Computed values

At the r2SCAN meta-GGA level, GaPdIrSc (space group F-43m) shows an average volume per atom of 15 Å³/atom.
According to derived from a search for surface states (r2SCAN), Al2ZnAs2Te (space group Cc) has a surface band gap as a percentage of the bulk gap at the semi-local level of 85 %.
At the r2SCAN with HSE06 band edges level, a substitutional Se impurity at the P site (Se_P) in IrSbP (space group P21/c) (remark: further charges may be stable) shows a (+1/−1) defect level above the top of the valence band of 0.99 eV and a (+1/−1) defect level below the bottom of the conduction band of 0.46 eV.
At the r2SCAN+rVV10 and r2SCAN level, Cu3CsS2 (space group P-3m1) shows a Fröhlich α (electrons) of 1.13, a polaron binding energy E_pol (electron) of 16 meV, a conduction-band polaron mass of 0.55 m_e, a valence-band Fröhlich constant of 1.47, a hole-polaron binding energy Eb of 21 meV and a polaron-renormalized hole effective mass of 1.1 m_e.
According to r2SCAN meta-GGA, LaPt2Al4Si (space group P4/nmm) has a bulk modulus B0 of 121 GPa.
At the r2SCAN meta-GGA level, Al2PtRh (space group P4/mmm) shows an EFG asymmetry (Rh) of 0.00, a principal EFG component Vzz at the Al site of 0.24 ×10²¹ V/m², an EFG asymmetry (Al) of 0.00, an Al quadrupolar coupling magnitude of 0.843 MHz and a highest-frequency Al NQR line of 0.253 MHz.
According to r2SCAN meta-GGA, Ga4HgAs4S (space group R3m) (at 600 kelvin) has a cubic-to-harmonic force ratio in percent at classical thermal displacements of 25, a 4ph percentage of the scattering rate of heat-carrying modes of 26 and a percentage contribution of tunneling to thermal conductivity of 6.
According to r2SCAN meta-GGA, Ti10ON (space group P-1) (uniaxial [001] strain of -1%) has a DOS near EF (about ±0.4 eV) of 0.761 states/eV per atom, a strain energy Es of 0.888 meV per atom and a σ (uniaxial, tension positive) of -2.048 GPa.
At the r2SCAN meta-GGA level, Ga2Ca3GeSi (space group Imm2) shows a resistivity × MFP, worst axis of 187 ×10⁻¹⁶ Ω m².
At the r2SCAN with HSE06 band edges level, Ce on Li's site in Li3BO3 (space group P21/c) (site 4e at 0.01 0.23 0.48, in the growth that favours it most) (remark: further charges may be stable) shows a formation energy with the Fermi level at midgap of 2.23 eV.
At the r2SCAN meta-GGA level, CsNa(SH)2 (space group I4/m) shows an n-type DOS effective mass of 0.40 m_e, a conduction band effective density of states Nc at 300 K of 6.3e+18 per cm³, an E_CB2 − E_CB1 of 1.08 eV, a hole effective mass of 2.8 m_e, a valence band DOS mass of 3.2 m_e and an effective density of states for holes at T = 300 K of 1.5e+20 per cm³.
At the r2SCAN meta-GGA level, Sc2AlB6 (space group P6/mmm) shows an Im ε_inter at ħω = 3 eV of 11 and an Im ε_inter at ħω = 5 eV of 9.7.